Simulation summary

formula  symmetry  theory  remark  net magnetic moment [μB per formula unit]
BCo₆Ta₂  Fm3̄m, #225  SOGGA  other calculations of this phase find no net moment  0.78
Al₇Ga₉O₂₄  Pm, #6  DFT-r2SCAN  -  0.00
Gd₂Ge₅Ru₃  Ibam, #72  DFT-r2SCAN  -  0.00
Hf₂LaSn  Cmcm, #63  DFT-r2SCAN  -  0.00
Mn2P2S3Se3  Cm  PBE0  -  0.00
La₃Sb₂Te  Immm, #71  r2SCAN+rVV10  -  0.00
Cd2As3I  C2/c  r2SCAN+rVV10  -  0.00
CuNi₄Pt₅  P4/mmm, #123  DFT-HSE06  another spin order may be lower  6.03
CrCo5Ga4  P4/mmm  DFT-r2SCAN  -  4.1
BaPt2Ga2  I4/mmm  DFT-r2SCAN  -  0.00
1T-FeI₂  -  LDA (VWN)  -  0.00
HfRu2Te6  Pnnm  r2SCAN+rVV10  -  0.00
PtSnU  P6̄2m, #189  DFT-PBEsol  other calculations of this phase find no net moment  2.65
Sc₃Zr₂  C2/m, #12  DFT-r2SCAN  the magnetic order is undecided  1.37
Rb3CrH6  Fm-3m  HLE17  other calculations of this phase find no net moment  3.0
ReRu₃Y₂  P6₃/mmc, #194  DFT-r2SCAN  -  0.00
Co₃FeZr₂  R3̄m, #166  DFT-r2SCAN  -  5.21
CoCuNiS₄  Imma, #74  r2SCAN+rVV10  -  0.00
Co₃W  P4/mmm, #123  vdW-DF2  another spin order may be lower  3.54
Np2P  P-3m1  DFT-PBE  -  0.00
S₅Sm₂Sn  Pbam, #55  DFT-PBE  4f moments left out  0.00
Ge₂I₂Te  R3̄m, #166  r2SCAN+rVV10  -  0.00
Heusler Cu₂GdIn  -  PBEsol+U  other calculations of this phase find no net moment  7.09
Heusler Ag₂LiSn  -  DFT-PBEsol  -  0.00
CrF₆Mo  R3̄, #148  DFT-PBEsol  other calculations of this phase find no net moment  6.0
alpha-Fe₂O₃  -  WC  -  0.00
KAg2FeV2O8  P-3m1  r2SCAN+rVV10  -  0.00
Cu₂F₉HgTl₃  C2, #5  r2SCAN+U  -  0.00
CaP₂Pd₂  I4/mmm, #139  r2SCAN+rVV10  -  0.00
FeNi2Ge3  Pnma  DFT-PBEsol  -  0.00
Cd₂EuSb₂  P3̄m1, #164  r2SCAN+rVV10  the magnetic order is undecided  6.98
CrO₂  Pnma, #62  r2SCAN+U+rVV10  -  2.00